Simulation summary

HSE06 hybrid DFT predicts that ScZr2 (I4/mmm, No. 139) has a theoretical VBM–CBM gap of 0.0 eV.
GGA-PBEsol predicts that Tl2PtIBr5 (I4mm) has a lowest optical phonon frequency at Γ (imaginary shown as negative) of -25.39 1/cm.
the study of adsorption in the RPA (on RPBE's orbitals and structures) predicts that the (010) facet of ErNiGe (Pnma, No. 62) has a RPA site-preference energy of CO (top minus best other site) of 0.00 eV.
r2SCAN meta-GGA gives GdIr3C (Pm-3m) a theoretical VBM–CBM gap of 0.0 eV.
r2SCAN meta-GGA gives RbCr4TiSe8 (C2/m, No. 12) a net magnetic moment μ of 0.9 Bohr magnetons per atom.
r2SCAN meta-GGA gives IrSiS (P2_1, No. 4) an average atomic basin volume of iridium from Bader analysis of 19.6 Å³, an average atomic basin volume of silicon from Bader analysis of 10.2 Å³ and an average atomic basin volume of sulfur from Bader analysis of 17.5 Å³.
r2SCAN with HSE06's shift gives amorphous silicon-antimony-tellurium-selenium (20 at.% Si, 45 at.% Sb, 30 at.% Te and 5 at.% Se) (remark: a learned potential made the glass) an optical constant n at 1550 nm of 4.699.
r2SCAN meta-GGA predicts that Sc2MnInC (P4/mmm) has a modulus of the manganese nuclear quadrupole coupling e²Qq/h of 91.0 MHz, a max. NQR freq. (Mn) of 27.3 MHz, an EFG tensor eigenvalue V_zz for In of -6.82 ×10²¹ V/m², an electric field gradient asymmetry η at the indium nucleus of 0.00, a modulus of the indium nuclear quadrupole coupling e²Qq/h of 127 MHz and a max. NQR freq. (In) of 21.2 MHz.